AlLiNa$_{2}$Sb$_{2}$ in Ibam by r2SCAN+rVV10 → energy above the convex hull 0.0 meV per atom, E$_{coh}$ per atom 2.78 eV/atom, density ρ 3.60 g/cm3, formation energy E$_{f}$ calculated with spin–orbit coupling (SOC) -0.576 eV/atom
TiAu$_{3}$NaTe$_{4}$ in P-43m, substitutional selenium on the tellurium site, on 1 of 16 sublattice sites by PBEsol → substitutional energy -0.39 eV
Rb2SBr4 in I4/mmm by r2SCAN → lowest zone-center optical phonon frequency (negative if imaginary) 27.02 1/cm
Fe$_{4}$VZr$_{3}$ in P4/mmm by r2SCAN → μ$_{0M}$ 0.28 T, spin polarization P at the Fermi energy -7 %
Bi$_{4}$Ca$_{3}$O$_{12}$ in Im-3m by r2SCAN → V/N 15.6 Å³/atom
TaNbWMo3 in P21/m by r2SCAN → plasma energy 6.49 eV, root mean square (RMS) electron velocity on the Fermi surface 7.50 ×10⁵ m/s, figure of merit ρ$_{0λ}$ 9.38 ×10⁻¹⁶ Ω m², min. plasma freq. 6.17 eV, maximum Drude plasma frequency 6.97 eV, ρ × λ (best axis) 8.24 ×10⁻¹⁶ Ω m²
TaC$_{2}$O$_{6}$ in P-4 by r2SCAN+rVV10 → V/N 13.0 Å³/atom
substitutional P on the Si site at the Er$_{3}$Si$_{5}$(0001)/Si(111) interface, 1.3 x 10^14 cm^-2 by HSE06 (remark: a lone dopant may differ; an idealized interface; the same calculation in r2SCAN failed its lab check) → E(impurity at interface) − E(impurity in bulk Si) -0.86 eV, interfacial segregation energy relative to bulk Er$_{3}$Si$_{5}$ 0.03 eV, dopant energy difference (Er$_{3}$Si$_{5}$ interior minus Si interior) -0.89 eV
Zr$_{3}$O$_{3}$N$_{2}$ in Cm, substitutional carbon on the oxygen site, position 2a, x/a = 0.55, y/b = 0, z/c = 0.01 by r2SCAN with HSE06 band edges (remark: further charges may be stable) → zero-phonon line for electron capture in charge state +2 1.98 eV, reorganization energy for electron capture by the q = +2 defect 0.83 eV, average phonon energy for electron capture in charge state +2 89 meV, classical barrier for electron capture by multiphonon emission at a center of charge +2 0.39 eV, emission peak energy for radiative electron capture in charge state +2 1.15 eV, FWHM at 300 K of the luminescence from electron capture by a centre of charge +2 0.66 eV
double perovskite IrYBa$_{2}$O$_{6}$ by r2SCAN → ε″ (interband, 0.5 eV) 1.9, ε″ (interband, 0.75 eV) 0.31, ε″ (interband, 1 eV) 0.05, ε″ (interband, 1.25 eV) 0.00, ε″ (interband, 1.5 eV) 0.00, ε″ (interband, 2 eV) 0.45
SrHg3Ti4O12 in P63/mcm by G0W0 with the Bethe-Salpeter equation (from r2SCAN) → G0W0-BSE energy of the first direct exciton 2.77 eV, theoretical exciton binding energy E$_{b}$ accounted for in the optical band gap 0.48 eV
CrMnRbSe$_{3}$ in P2$_{1}$/m by r2SCAN → MFA critical temperature T$_{c}$ 858 K, paramagnetic Curie temperature θ$_{p}$ -1090 K, maximum spin wave speed c$_{max}$ 31 km/s, min. magnon speed 3.9 km/s
OsNb$_{2}$B$_{2}$ in P4/mnc, (1 0 1) surface by RPBE → adsorption energy of atomic oxygen at the GGA-RPBE level -1.48 eV
R32 Ni3S2(10-11) on Fd-3m MgAl2O4(100) by r2SCAN+rVV10 with HSE06 band edges (remark: this method failed a lab check: a barrier's change between two metals on one substrate) → φ$_{Bn}$ 3.23 eV, φ$_{Bp}$ 4.04 eV
film of Ag$_{2}$SeO$_{4}$(111) [Fddd] on RbHoS$_{2}$(0001) [R-3m] by r2SCAN+rVV10 with HSE06 band edges (remark: 4f levels left out) → valence band lineup (Ag$_{2}$SeO$_{4}$ measured from RbHoS$_{2}$) -0.83 eV, conduction band lineup (Ag$_{2}$SeO$_{4}$ measured from RbHoS$_{2}$) -1.95 eV
MgZnS2 in Pna21, (100) surface, ending in MgZnS2 over MgZnS2, from the bulk band edges by r2SCAN → surface electron affinity (EA) 3.07 eV